We ran r2SCAN+rVV10 on Cu2TaS4 (P-42m) and found that its density of electronic states at ε_F is 0.43 per eV per atom. We ran r2SCAN+rVV10 on RbH2I3O9 (P1) and found that its STH level depth is 2.06 eV and its self-trapping energy for holes is 0.631 eV. We ran HSE06 on YGaO3 (R-3c) and found that its calculated E_gap is 5.92 eV. We ran r2SCAN+rVV10 on C14H6BiClN2O4 (P-1) and found that its elastic tensor component C11 is 17.5 GPa, its elastic tensor component C12 is 12.8 GPa, its elastic tensor component C13 is 17.1 GPa, its elastic tensor component C22 is 27.5 GPa, its elastic tensor component C23 is 14.5 GPa and its elastic tensor component C33 is 34.2 GPa. We ran r²SCAN on Sr2CaWO6 (P21/c) (temp. 300 K) and found that its phonon thermal conductivity in the a direction inside one 100 nm grain is 2.0 W/mK, its lattice thermal conductivity along the b axis within a single 100 nm grain is 1.9 W/mK and its c-axis lattice thermal conductivity of a single 100 nm grain is 2.1 W/mK. We ran r2SCAN+rVV10 and r2SCAN on NH4BAsO4F (Cc) and found that its elastic tensor component C44 is 23.9 GPa, its elastic tensor component C55 is 24.1 GPa, its elastic tensor component C66 is 35.5 GPa, its elastic tensor component C15 is 2.1 GPa, its elastic tensor component C25 is -1.3 GPa and its elastic tensor component C35 is -1.3 GPa. We ran r²SCAN on the (101) surface of Ni3Ge (I4/mmm) (terminated by half a layer of Ge, with Ni beneath) and found that its surface energy σ is 2.10 J/m2. When P-4m2 InGaP2(112) [zincblende (110)] on P-4m2 AlGaAs2(100) [zincblende (110)], fit 3 is calculated with r2SCAN+rVV10 with dielectric-dependent hybrid r2SCAN band edges (remark: not checked against measurements), the band offset VBM(film) − VBM(substrate) is -0.09 eV and the band offset CBM(film) − CBM(substrate) is -0.05 eV. We ran r²SCAN on TlNiCrS3 (P21/m) and found that its d_NN(Ni–S) is 2.22 Å, its d_NN(Cr–S) is 2.36 Å and its d_NN(Tl–S) is 3.09 Å. When CsRbTlF3 (P21/m) is calculated with r²SCAN, the energy separation between the two highest valence bands is 0.54 eV. We ran r2SCAN+U on CdNi2TeO6 (R3) and found that its electron eff. mass (ab plane) is 0.34 mₑ and its electron effective mass along c is 0.33 mₑ. We ran r2SCAN+rVV10 with HSE06 band edges on the Ni2Si(101) [Pnma]/Na2HgO2(110) [I4/mmm] interface (remark: this method failed a lab check: a barrier's change between two metals on one substrate) and found that its Schottky barrier Φ_n is 0.411 eV and its Schottky barrier Φ_p is 2.38 eV. When C6H6CuN2O4 (C2/c) is calculated with r2SCAN+rVV10, the d_NN(C–H) is 1.08 Å, the d_NN(C–O) is 1.24 Å, the d_NN(C–N) is 1.33 Å and the d_NN(Cu–O) is 1.96 Å. We ran r²SCAN on Mg4RhAu (C2/m) and found that its electric field gradient V_zz at Rh is 3.06 ×10²¹ V/m². When Cu2ZrBr6 (R-3) is calculated with r2SCAN+rVV10, the hole effective mass m_h* in the (001) plane is 1.6 mₑ and the m_h* (∥ c) is 21 mₑ. We ran HSE06+D3(BJ) on sudovikovite (PtSe2) (-0.5% uniaxial deformation along [11-20]) and found that its mean density of states in a window of roughly ±0.2 eV centred on E_F is 0.062 states/eV per atom. We ran r²SCAN on RuRh3Ga4 (P4/mmm) and found that its plasma energy is 4.88 eV, its √⟨v_F²⟩ is 7.47 ×10⁵ m/s, its ρλ is 18.9 ×10⁻¹⁶ Ω m², its ω_p,min is 4.87 eV, its ω_p,max is 4.89 eV and its electrical resistivity times electron mean free path (ρ·λ) for transport along the best axis is 17.5 ×10⁻¹⁶ Ω m². We ran rigid-ion Morse (force field) on MgSiO3 (R32) and found that its frequency of the lowest Γ-point optical mode (negative values denote imaginary frequencies) is 177.8 cm-1. We ran r2SCAN+rVV10 on C10H10Cl2 (P21) and found that its shear modulus G is 5.8 GPa, its elastic modulus is 15.1 GPa, its Poisson ratio (ν) is 0.30, its density is 1.54 g/cm³, its modulus of hydrostatic compression is 12.4 GPa and its universal anisotropy index (5G_V/G_R + K_V/K_R − 6) is 1.3. We ran r²SCAN on La3Sc2Ga4 (C2/m) and found that its ε′(633 nm) is -0.03 and its absorptive part ε_2 of the complex permittivity for 633 nm light is 20. We ran r2SCAN and r2SCAN+rVV10 on MgCd2Se3 (Imm2) (remark: signs depend on the cell's orientation) and found that its Pockels coefficient r51 is 3.01 pm/V, its Pockels coefficient r13 is 2.99 pm/V, its Pockels coefficient r42 is -2.80 pm/V, its Pockels coefficient r23 is -2.67 pm/V and its Pockels coefficient r33 is 0.09 pm/V. We ran HSE06+D3(BJ) on SnWS4 (P-6m2) and found that its calculated E_g (direct) is 1.542 eV. When Fm-3m Al(111) on Pnma YAlO3(100) is calculated with r2SCAN+rVV10 (remark: this method failed a lab check: work of separation), the work of separation (WoS) is 1.12 J/m2. We ran r²SCAN on Zr6MoIr5 (Cmmm) and found that its unscreened Drude plasma energy is 4.89 eV, its unscreened plasma energy (minimum over polarisation directions) is 4.61 eV, its energy of the lowest-lying plasmon is 11.76 eV, its fraction of incident sunlight absorbed by an opaque specimen is 41 %, its luminous transmittance T_lum for a 10 nm thin film is 22 % and its spectral width of the hyperbolic regime is 0.00 eV.